First-principles data

With Boltzmann equation in the hybrid HSE06, we obtain for Ni-diopside (NiCaSi₂O₆) a relative coherence contribution to the lattice thermal conductivity at 300 K (BTE, HSE06) of 7.00 % and a mean frequency-normalised phonon linewidth at 300 K from HSE06 Boltzmann transport of 1.50 %.

With Boltzmann equation in the hybrid HSE06, we obtain for indium niobate in #13 a relative coherence contribution to the lattice thermal conductivity at 300 K (BTE, HSE06) of 4.33 %, an anisotropy factor κ_lat(max)/κ_lat(min) at T = 300 K from the BTE with the HSE06 hybrid functional of 1.84, a lattice contribution to the thermal conductivity at 300 K, minimized over direction (Boltzmann equation, HSE06 hybrid functional) of 6.38 W/m·K, a mean frequency-normalised phonon linewidth at 300 K from HSE06 Boltzmann transport of 1.80 % and a κ_l,avg (HSE06, T = 300 K) of 9.18 W/m·K.